monoclinic Ga₃AlN₄ (Pm), temperature: 300, mass of: N, mass: 70.0 | Boltzmann equation in r²SCAN+rVV10, with N's mass set to 70 | share of κ_lat due to interband phonon tunnelling at 300 K (r2SCAN, Boltzmann equation, mass substitution on one element): 0.08 % | 4-phonon to total scattering rate ratio τ_4ph⁻¹/τ_tot⁻¹ for heat-carrying modes with one element's mass rescaled (phonon BTE, r2SCAN, 300 K): 4.2 % | mean free path Λ50 at which the normalized cumulative κ_lat reaches 0.5 (r²SCAN BTE, one element's mass modified, T = 300 K): 264.3 nm | κph,a (300 K, r2SCAN BTE, modified mass for one atomic species): 106.59 W/mK | b-axis lattice thermal conductivity at 300 K (BTE, r2SCAN) with the atomic mass of one element changed: 129.94 W/mK | κph ∥ c (300 K, phonon BTE, DFT-r2SCAN, modified mass for one element): 107.02 W/mK
RbRaYWO6 (F-43m), temperature: 300, mass of: Ra, mass: 137.3 | Boltzmann equation in r²SCAN, with Ra's mass set to 137.3 | share of κ_lat due to interband phonon tunnelling at 300 K (r2SCAN, Boltzmann equation, mass substitution on one element): 3.51 % | 4-phonon to total scattering rate ratio τ_4ph⁻¹/τ_tot⁻¹ for heat-carrying modes with one element's mass rescaled (phonon BTE, r2SCAN, 300 K): 8.1 % | mean free path Λ50 at which the normalized cumulative κ_lat reaches 0.5 (r²SCAN BTE, one element's mass modified, T = 300 K): 23.5 nm | κph,a (300 K, r2SCAN BTE, modified mass for one atomic species): 6.35 W/mK | b-axis lattice thermal conductivity at 300 K (BTE, r2SCAN) with the atomic mass of one element changed: 6.35 W/mK | κph ∥ c (300 K, phonon BTE, DFT-r2SCAN, modified mass for one element): 6.35 W/mK
NaLaO2 (I41/amd), temperature: 300, mass of: Na, mass: 133.0 | Boltzmann equation in r²SCAN+rVV10, with Na's mass set to 133 | share of κ_lat due to interband phonon tunnelling at 300 K (r2SCAN, Boltzmann equation, mass substitution on one element): 8.00 % | 4-phonon to total scattering rate ratio τ_4ph⁻¹/τ_tot⁻¹ for heat-carrying modes with one element's mass rescaled (phonon BTE, r2SCAN, 300 K): 22.0 % | mean free path Λ50 at which the normalized cumulative κ_lat reaches 0.5 (r²SCAN BTE, one element's mass modified, T = 300 K): 20.8 nm | κph,a (300 K, r2SCAN BTE, modified mass for one atomic species): 3.58 W/mK | b-axis lattice thermal conductivity at 300 K (BTE, r2SCAN) with the atomic mass of one element changed: 3.58 W/mK | κph ∥ c (300 K, phonon BTE, DFT-r2SCAN, modified mass for one element): 3.56 W/mK
monoclinic ThB₂O₅ (C2/c), temperature: 300, mass of: Th, mass: 40.0 | Boltzmann equation in r²SCAN, with Th's mass set to 40 | share of κ_lat due to interband phonon tunnelling at 300 K (r2SCAN, Boltzmann equation, mass substitution on one element): 32.38 % | 4-phonon to total scattering rate ratio τ_4ph⁻¹/τ_tot⁻¹ for heat-carrying modes with one element's mass rescaled (phonon BTE, r2SCAN, 300 K): 33.1 % | mean free path Λ50 at which the normalized cumulative κ_lat reaches 0.5 (r²SCAN BTE, one element's mass modified, T = 300 K): 9.9 nm | κph,a (300 K, r2SCAN BTE, modified mass for one atomic species): 2.97 W/mK | b-axis lattice thermal conductivity at 300 K (BTE, r2SCAN) with the atomic mass of one element changed: 1.96 W/mK | κph ∥ c (300 K, phonon BTE, DFT-r2SCAN, modified mass for one element): 2.26 W/mK